Calculated properties

With r2SCAN meta-GGA, we obtain for the La-Cu-In compound La<sub>2</sub>CuIn<sub>2</sub> (space group C2/m) an ε<sub>2</sub>^inter(0.5 eV) of 56, an ε<sub>2</sub>^inter(0.75 eV) of 40, an ε<sub>2</sub>^inter(1 eV) of 29, an ε<sub>2</sub>^inter(1.25 eV) of 24, an ε<sub>2</sub>^inter(1.5 eV) of 20 and an ε<sub>2</sub>^inter(2 eV) of 19.

With r²SCAN+rVV10, we obtain for rock-salt YTe an ε<sub>2</sub>^inter(3 eV) of 1.6 and an ε<sub>2</sub>^inter(5 eV) of 8.9.

With r2SCAN meta-GGA, we obtain for Ti3Cr8Al (space group R3m) an ε<sub>2</sub>^inter(0.5 eV) of 81, an ε<sub>2</sub>^inter(0.75 eV) of 59, an ε<sub>2</sub>^inter(1 eV) of 48, an ε<sub>2</sub>^inter(1.25 eV) of 49, an ε<sub>2</sub>^inter(1.5 eV) of 46 and an ε<sub>2</sub>^inter(2 eV) of 41.

Calculations on Rh5Ir6Cu (space group Immm) with r2SCAN meta-GGA yield an ε<sub>2</sub>^inter(3 eV) of 16 and an ε<sub>2</sub>^inter(5 eV) of 4.5.

With r2SCAN meta-GGA, we obtain for Zr2VPtN (space group P4/mmm) an ε<sub>2</sub>^inter(0.5 eV) of 57, an ε<sub>2</sub>^inter(0.75 eV) of 34, an ε<sub>2</sub>^inter(1 eV) of 27, an ε<sub>2</sub>^inter(1.25 eV) of 23, an ε<sub>2</sub>^inter(1.5 eV) of 22 and an ε<sub>2</sub>^inter(2 eV) of 20.

With r2SCAN meta-GGA, we obtain for lanthanum nickel antimonide (La<sub>2</sub>Ni<sub>3</sub>Sb<sub>4</sub>) (space group P-4m2) an ε<sub>2</sub>^inter(0.5 eV) of 34, an ε<sub>2</sub>^inter(0.75 eV) of 32, an ε<sub>2</sub>^inter(1 eV) of 27, an ε<sub>2</sub>^inter(1.25 eV) of 21, an ε<sub>2</sub>^inter(1.5 eV) of 19 and an ε<sub>2</sub>^inter(2 eV) of 14.

Calculations on cesium platinum hydride (Cs<sub>4</sub>PtH<sub>6</sub>) (space group Im-3m) with r²SCAN+rVV10 yield an ε<sub>2</sub>^inter(3 eV) of 0.82 and an ε<sub>2</sub>^inter(5 eV) of 0.86.

With r²SCAN+rVV10, we obtain for the Ca-In-Sn-Bi compound CaIn<sub>2</sub>SnBi<sub>2</sub> (space group Pmc2<sub>1</sub>) an ε<sub>2</sub>^inter(3 eV) of 14 and an ε<sub>2</sub>^inter(5 eV) of 4.1.